| crystal | space group | theory | remark | result |
|---|---|---|---|---|
| Ag3NpF8 | I4/mmm | r²SCAN | has imaginary modes | most negative phonon frequency -58 cm^-1 |
| BaWF7 | P21/m | r2SCAN+U | has imaginary modes | most negative phonon frequency -85 cm^-1; largest phonon frequency in the Brillouin zone 655 cm^-1; highest LO phonon frequency at Γ 655 cm^-1 |
| Sr2Sc2O5 | P4/mmm | r²SCAN | has imaginary modes | most negative phonon frequency -125 cm^-1; largest phonon frequency in the Brillouin zone 844 cm^-1; highest LO phonon frequency at Γ 843 cm^-1 |
| AgFSeSn | P4/nmm, no. 129 | r²SCAN | has imaginary modes | most negative phonon frequency -97 cm^-1; largest phonon frequency in the Brillouin zone 339 cm^-1; highest LO phonon frequency at Γ 339 cm^-1 |
| O7RbScSe2 | R-3m, no. 166 | r²SCAN | has imaginary modes | most negative phonon frequency -49 cm^-1; largest phonon frequency in the Brillouin zone 981 cm^-1; highest LO phonon frequency at Γ 981 cm^-1 |
| O10SnTi4 | P-1, no. 2 | r²SCAN | has imaginary modes | most negative phonon frequency -97 cm^-1; largest phonon frequency in the Brillouin zone 810 cm^-1; highest LO phonon frequency at Γ 808 cm^-1 |
| NbO4Ti | I41md, no. 109 | r2SCAN+U | has imaginary modes | most negative phonon frequency -18 cm^-1; largest phonon frequency in the Brillouin zone 820 cm^-1 |
| LaSe3Y | Pmmn, no. 59 | r2SCAN+rVV10 | has imaginary modes | most negative phonon frequency -35 cm^-1; largest phonon frequency in the Brillouin zone 238 cm^-1; highest LO phonon frequency at Γ 238 cm^-1 |
| AuF4Pd | C2/c, no. 15 | r²SCAN | has imaginary modes | most negative phonon frequency -216 cm^-1 |
| HMoNaO5Zn | Pnma, no. 62 | r²SCAN | has imaginary modes | most negative phonon frequency -22 cm^-1; largest phonon frequency in the Brillouin zone 3537 cm^-1; highest LO phonon frequency at Γ 3537 cm^-1 |
| In2S5Sn2 | C2/m, no. 12 | r2SCAN+rVV10 | has imaginary modes | most negative phonon frequency -47 cm^-1; largest phonon frequency in the Brillouin zone 385 cm^-1 |
| O2Te | Pnma, no. 62 | r2SCAN+rVV10 | has imaginary modes | most negative phonon frequency -41 cm^-1; largest phonon frequency in the Brillouin zone 807 cm^-1; highest LO phonon frequency at Γ 807 cm^-1 |